DFT results

TiPt7 (I4/mmm, No. 139) was studied in GFN1-xTB (tight binding), where its unit cell volume equals 268.8 Å³ and its number of atoms in the cell equals 16.

BaTcSi (P4/nmm) was studied in PBE, where its unit cell volume equals 179.9 Å³ and its number of atoms in the cell equals 6.